First-principles data

Task: estimate the DFT (PBE) result for HfNiSb in Pnma.
Answer: unit cell volume (Z = 4) 211.9 Å³

Q: What does r²SCAN+U give for monoclinic Y2V3O9 in P2_1?
A: The unit cell volume is 637.8 Å³, the number of atoms in the cell is 56 and the volume per atom is 11.39 Å³.

Q: What does r²SCAN+rVV10 give for triclinic CuAs10 in P-1?
A: The unit-cell volume is 1070 Å³ and the number of formula units Z is 4.

Task: estimate the r²SCAN+rVV10 result for rhombohedral Th2RuSe in R-3m.
Answer: cell volume V (hexagonal axes, 12 atoms) 316.0 Å³

Task: estimate the PET-MAD-S 1.6 (machine-learned potential) result for triclinic Mg4Ge2SnSiN8 in P1.
Answer: unit cell volume 191.9 Å³ and number of formula units Z 1

Task: estimate the DFT (PBEsol) result for NaLiScSbS4 in P2/m.
Answer: cell volume V 158.3 Å³, number of formula units Z 1 and volume per atom 19.79 Å³

Q: What does r2SCAN meta-GGA give for orthorhombic Co12Zn3InN3 in Amm2?
A: The unit cell volume is 411.2 Å³ and the number of formula units Z is 2.

Task: estimate the optB88-vdW result for tetragonal CsRbInGaO4 in I-4.
Answer: cell volume 306.1 Å³, number of formula units Z 2 and volume per atom 19.13 Å³

Task: estimate the HSE06 hybrid DFT result for monoclinic SrAl2H8 in C2/m.
Answer: cell volume V (Z = 2) 263.6 Å³

Q: What does SCAN+rVV10 give for pyrochlore yttrium hafnate in Fd-3m?
A: The unit cell volume (Z = 8) is 1123 Å³ and the volume per atom is 12.76 Å³.

Task: estimate the r2SCAN meta-GGA result for tetragonal NiSi2O6 in P4_2/mnm.
Answer: cell volume V (18 atoms) 145.1 Å³

Q: What does r²SCAN+rVV10 give for orthorhombic PbCdSn2Te4 in Pmmm?
A: The cell volume V (Z = 1) is 249.7 Å³.